Calculated properties

crystal  space group  system  theory  result
alpha-Ge  -  substitutional indium next to substitutional antimony  HSE06  M_tot (q = 0) 0 μB
Li2BrCl  P3m1  -  r2SCAN shifted to the HSE06 gap  direct optical absorption onset E_onset at 1 μm⁻¹ 6.39 eV; calculated optical absorption onset relative to Eg 0.04 eV; direct optical absorption onset E_onset at 10 μm⁻¹ 7.37 eV; direct absorption coefficient at 589 nm 0.00 per μm; limiting efficiency of a 0.5-micrometre-thick solar cell based on the direct absorption spectrum 0.0 %